r²SCAN run on SrAu2Sn2 in #12 finished: electronic density of states at the Fermi level N(EF) = 0.38 per eV per atom
r²SCAN run on CaRuGe2 in #11 (remark: metallic, and in good metals electrons carry most of the heat) finished: ratio of bulk to shear moduli (K/G) = 2.79, speed of longitudinal sound waves = 4.86 km s⁻¹, S-wave velocity VS = 2.39 km s⁻¹, Debye velocity = 2.69 km s⁻¹, TD = 296 K, minimum lattice thermal conductivity = 0.73 W/m-K